Fe3NiB4 (space group Imm2) by GGA-PBEsol (remark: another spin order may be lower) => M$_{tot}$ per f.u. 3.35 μB
zirconium silicide (ZrSi$_3$) (space group I4/mmm, #139) by r²SCAN => M$_{tot}$ per f.u. 0.00 μB
Mn$_4$(P$_4$O$_{13}$)(PO$_4$)(P$_2$O$_7$) (space group P$\bar{1}$, #2) by r²SCAN+U => M$_{tot}$ per f.u. 15.00 μB
tetragonal PrCu4Al8 (space group I4/mmm, no. 139) by r²SCAN (remark: 4f moments left out) => M$_{tot}$ per f.u. 0.00 μB